{"formula": "1T-PtS2", "case": "Pt monovacancy, under the most favorable growth conditions for the defect", "xc": "r2SCAN+rVV10 with HSE06 band edges", "formation energy ΔEf with the Fermi level at the center of the bandgap [eV]": 2.92}
{"formula": "La-Hf-Zn compound LaHfZn2", "sg": "P4/mmm", "xc": "r²SCAN", "ε′(633 nm)": -0.63, "imaginary relative permittivity (2nk) at 633 nm": 19}
{"formula": "Y4Mo4O11", "sg": "Pbam", "xc": "r2SCAN+U shifted to the HSE06 gap", "calculated absorption edge offset above Eg [eV]": 0.01, "energy at which direct absorption first reaches 10 per micrometre [eV]": 1.96, "optical absorption coefficient for vertical transitions at a wavelength of 589 nm [per μm]": 10, "ideal PCE at 0.5 μm absorber thickness (direct transitions only) [%]": 30.4}
{"formula": "ScBO3(110) surface", "sg": "C2/c", "xc": "r²SCAN", "surface energy σ [J m⁻²]": 1.00}
{"formula": "BaPdIn", "sg": "Pbcm", "xc": "r²SCAN", "reflectance (λ = 450 nm) [%]": 45, "reflectance (λ = 550 nm) [%]": 60, "reflectance (λ = 633 nm) [%]": 63, "reflectance (λ = 650 nm) [%]": 63}
{"formula": "Cu3OF5", "sg": "P-1", "xc": "r²SCAN", "hole effective mass at 3 degrees from the crystallographic c direction [mₑ]": 2.7, "hole eff. mass (10° from bc-plane normal) [mₑ]": 14}
{"formula": "strontium zinc phosphide (Sr2ZnP2)", "sg": "Cmc21", "xc": "r2SCAN+rVV10 shifted to the HSE06 gap", "calculated absorption edge offset above Eg [eV]": 0.28, "energy at which direct absorption first reaches 10 per micrometre [eV]": 2.61, "optical absorption coefficient for vertical transitions at a wavelength of 589 nm [per μm]": 4.1, "ideal PCE at 0.5 μm absorber thickness (direct transitions only) [%]": 22.3}
{"formula": "calcium copper phosphide (Ca3Cu6P5)", "sg": "Pmmn", "xc": "r²SCAN", "average QTAIM charge of Ca [e]": 1.41, "average QTAIM charge of Cu [e]": 0.14, "average QTAIM charge of P [e]": -1.01}
{"formula": "In14Ge11Te75 glass", "xc": "r2SCAN with HSE06's shift", "remark": "a learned potential made the glass; this method failed a lab check: Tauc gap, between like materials", "calculated Tauc gap [eV]": 0.643}
{"formula": "MnSb(10-11)/PrOBr(001) interface", "xc": "r2SCAN+rVV10", "remark": "this method failed a lab check: work of separation", "work of separation per unit area [J m⁻²]": 0.384}
{"formula": "quadruple perovskite Fe4Cu3ErO12", "xc": "HSE", "remark": "4f moments left out", "magnitude of the largest Fe magnetic moment within atomic spheres [μB]": 3.97}
{"formula": "CaSb2O4", "sg": "C2/m", "case": "sheet, 1 layer", "xc": "rVV10", "cleavage energy Ecl [J m⁻²]": 0.39}
{"formula": "Ca6PN2", "sg": "C2/m", "xc": "r²SCAN", "B0 [GPa]": 47}
{"formula": "zinc oxide (ZnO)", "case": "complex formed by a Li atom occupying a Zn lattice site and a Zn monovacancy", "xc": "r²SCAN", "remark": "Li_Zn probably holds its hole too weakly here", "association energy (Li_Zn^{-1} + V_Zn^{-1} ⇌ (Li_Zn-V_Zn)^{-2}, positive = bound) [eV]": -0.37, "association energy (Li_Zn^{-1} + V_Zn^{-2} ⇌ (Li_Zn-V_Zn)^{-3}, positive = bound) [eV]": -0.90}
{"formula": "nickel copper silicide (NiCuSi2)", "sg": "P-4m2", "xc": "r²SCAN", "ρ [g/cm3]": 5.64, "ΔE vs. competing phases [meV atom⁻¹]": 77, "E_coh [eV atom⁻¹]": 4.68, "total DOS at the Fermi energy [per eV per atom]": 0.32}
{"formula": "Mo3TaS4Se4", "case": "P atom occupying a S lattice site (site 2 of 4) in a sheet, site fraction 1/12", "xc": "GFN1-xTB (tight binding)", "mean density of states in a window of roughly ±0.4 eV centred on EF [states/eV per atom]": 0.514}
{"formula": "hexagonal La2O3", "sg": "P-3m1", "case": "complex formed by a N atom occupying an O lattice site and a N atom occupying an O lattice site", "xc": "r²SCAN", "remark": "the host may rearrange around N_O–N_O(+8); N_O–N_O(+8) may not be converged; N_O(+4) may not be converged; a level of N_O–N_O may be missing", "association energy (N_O^{+4} + N_O^{+4} ⇌ (N_O-N_O)^{+8}, positive = bound) [eV]": -1.21}
{"formula": "YCd4O10B3", "sg": "Cm", "xc": "HSE", "calculated bandgap [eV]": 3.75}
{"formula": "lead gadolinium bromide (PbGd2Br2)", "sg": "P-3m1", "xc": "r2SCAN+rVV10", "average electron effective mass [mₑ]": 0.35}
{"formula": "CeMn(PO4)2", "sg": "P-3m1", "xc": "r2SCAN+U", "mean Ce Bader volume [Å³]": 15.9, "mean Mn Bader volume [Å³]": 10.4, "mean P Bader volume [Å³]": 2.7, "mean O Bader volume [Å³]": 14.9}
{"formula": "PbCa2SrTeSe3", "sg": "Pm", "xc": "PET-MAD-S 1.6 (machine-learned potential)", "shear sound speed (polycrystalline) [km s⁻¹]": 2.341, "Debye temperature derived from elastic moduli [K]": 249.6}
{"formula": "platinum gallium silicide (Pt4GaSi3)", "sg": "Pm", "xc": "r²SCAN", "lightness (L*)": 73, "CIELAB a*": 1, "b*": -4, "chroma (C*ab)": 4}
{"formula": "W(110) contact to PtSe2 monolayer", "xc": "r2SCAN+rVV10", "remark": "the sheet didn't stay whole", "unrelaxed separation energy per unit area [J m⁻²]": 2.10, "interface distance d [Å]": 2.33, "WF of the contact [eV]": 4.98, "sheet-induced vacuum level shift [eV]": 0.0262}
{"formula": "strontium calcium zinc antimonide (SrCaZnSb2)", "sg": "Cmc21", "xc": "r2SCAN with spin–orbit coupling", "remark": "The undoped crystal's own electrons and holes change the coefficient by 10 μV/K or more up to 10¹⁹ per cm³ at 600 K and up to 10¹⁹ at 900 K, and the second set's often at heavier doping and lower temperature too. Those values, of which some even have their sign reversed, hang on the gap, and on giving electrons and holes the same relaxation time. r2SCAN usually makes a gap too narrow. HSE06 gives these bands a gap of 0.42 eV", "undoped conductivity σ along lattice vector c divided by scattering time τ at 300 K [×10¹⁸ per Ω m s]": 0.0067, "undoped conductivity σ along lattice vector c divided by scattering time τ at 600 K [×10¹⁸ per Ω m s]": 0.22, "undoped conductivity σ along lattice vector c divided by scattering time τ at 900 K [×10¹⁸ per Ω m s]": 0.84}